Task: estimate the r²SCAN+rVV10 result for Si0.84Sr0.16O0.349N0.994 glass (remark: a learned potential made the glass; this method failed its lab check; its conductivities tend to be low).
Answer: Allen–Feldman thermal conductivity κAF at 300 K 0.946 W/mK and thermal diffusivity coefficient at 300 K 0.488 mm²/s

Task: estimate the r²SCAN+rVV10 result for amorphous Hf63Zr37 oxide (remark: a learned potential made the glass; this method failed its lab check; its conductivities tend to be low).
Answer: Allen–Feldman thermal conductivity κAF at 300 K 0.910 W/mK and thermal diffusivity coefficient at 300 K 0.358 mm²/s

Q: What does r²SCAN+rVV10 give for 68SiO2-32ZnO glass (mol%) (remark: a learned potential made the glass; this method failed its lab check; its conductivities tend to be low)?
A: The Allen–Feldman thermal conductivity κAF at 300 K is 0.708 W/mK and the thermal diffusivity coefficient at 300 K is 0.374 mm²/s.

Q: What does r²SCAN+rVV10 give for As9Se51Te40 glass (remark: a learned potential made the glass; this method failed its lab check; its conductivities tend to be low)?
A: The Allen–Feldman thermal conductivity κAF at 300 K is 0.136 W/mK and the thermal diffusivity coefficient at 300 K is 0.111 mm²/s.

Q: What does r²SCAN+rVV10 give for 43.9Al2O3-36ZrO2-20.1TiO2 glass (mol%) (remark: a learned potential made the glass; this method failed its lab check; its conductivities tend to be low)?
A: The Allen–Feldman thermal conductivity κAF at 300 K is 1.19 W/mK and the thermal diffusivity coefficient at 300 K is 0.478 mm²/s.

Q: What does r²SCAN+rVV10 give for As25Se60Te15 glass (remark: a learned potential made the glass; this method failed its lab check; its conductivities tend to be low)?
A: The Allen–Feldman thermal conductivity κAF at 300 K is 0.144 W/mK and the thermal diffusivity coefficient at 300 K is 0.110 mm²/s.

Q: What does r²SCAN+rVV10 give for 58La2O3-42Al2O3 glass (mol%) (remark: a learned potential made the glass; this method failed its lab check; its conductivities tend to be low)?
A: The Allen–Feldman thermal conductivity κAF at 300 K is 0.738 W/mK and the thermal diffusivity coefficient at 300 K is 0.348 mm²/s.

Q: What does r²SCAN+rVV10 give for amorphous Sb29Ge20Te44Se7 (remark: a learned potential made the glass; this method failed its lab check; its conductivities tend to be low)?
A: The Allen–Feldman thermal conductivity κAF at 300 K is 0.164 W/mK and the thermal diffusivity coefficient at 300 K is 0.131 mm²/s.